1. Ir2ZnB2 (I4/mmm): r2SCAN energy above hull 0.0 meV/atom, cohesive energy 5.97 eV/atom, states at Fermi level 0.13 per eV per atom, unenhanced Sommerfeld coefficient 1.55 mJ/(mol K²), density 14.1 g/cm³, formation energy with spin-orbit coupling -0.337 eV/atom
2. La6IrP2Se3 (C2/m): r²SCAN+rVV10 energy above hull 26 meV/atom, cohesive energy 5.92 eV/atom, states at Fermi level 0.46 per eV per atom, unenhanced Sommerfeld coefficient 13.0 mJ/(mol K²), density 6.59 g/cm³, formation energy with spin-orbit coupling -1.895 eV/atom
3. Ba6Au5Sb (Immm): r2SCAN energy above hull 51 meV/atom, cohesive energy 3.51 eV/atom, states at Fermi level 0.74 per eV per atom, unenhanced Sommerfeld coefficient 21.0 mJ/(mol K²), density 8.10 g/cm³, formation energy with spin-orbit coupling -0.838 eV/atom
4. MnCuAu5 (P4/mmm): r2SCAN energy above hull 45 meV/atom, cohesive energy 3.58 eV/atom, states at Fermi level 0.23 per eV per atom, unenhanced Sommerfeld coefficient 3.85 mJ/(mol K²), density 15.29 g/cm³, formation energy with spin-orbit coupling -0.124 eV/atom